Computed values

Within WC, the Ti-Ni-Al compound TiNi3Al5 (Imm2) is found to have an average DOS within approximately ±0.2 eV of the Fermi level of 0.586 states/eV per atom.
Within rSCAN, calcium palladium nickel phosphide (CaPdNiP2) (I-4m2) (+2.4% uniaxial strain along [001]) is found to have an average DOS within approximately ±0.2 eV of the Fermi level of 0.449 states/eV per atom.
CaMgAu2In2 (P-3m1) (on the lattice of SrMgAu2In2) was studied in r2SCAN, where its average DOS within approximately ±0.2 eV of the Fermi level equals 0.348 states/eV per atom.
Within HSE06, CuAl (Pm-3m) is found to have an average DOS within approximately ±0.2 eV of the Fermi level of 0.297 states/eV per atom and an average electron speed at the Fermi level of 8.970 10⁵ m/s.